Task: estimate the HSEsol result for MgIn2S4 [Imma] (remark: in the model cell's axes, which needn't be the real crystal's).
Answer: C11 135 GPa, C12 42.1 GPa, C13 68.9 GPa, C33 103 GPa, C44 42.4 GPa and C66 17.1 GPa

Task: estimate the r2SCAN meta-GGA result for FeGeO6H6 [P1, no. 1] (remark: in the model cell's axes, which needn't be the real crystal's).
Answer: C11 168 GPa, C12 44.5 GPa, C13 45.0 GPa, C33 177 GPa, C44 39.6 GPa and C66 42.0 GPa